Computed values

[r²SCAN] UCe2As2N2 in C2/m, No. 12: energy above the convex hull = 34 meV per atom, cohesive energy Ec = 5.74 eV per atom, density = 7.90 g/cc, ΔHf (incl. SOC) = -1.658 eV per atom
[HSE06] VMnO4 in Cm, No. 8: calculated direct band gap = 2.21 eV
[BLYP] SrSeO4 in P21/c, No. 14: formation energy per atom = -1.67 eV per atom; vs experiment: formation enthalpy = -1143 kJ/mol (298 K)
[r²SCAN] Mn2B in I4/mcm, No. 140, -1% (100) biaxial strain: lowest zone-center optical phonon frequency (negative if imaginary) = 245.5 cm^-1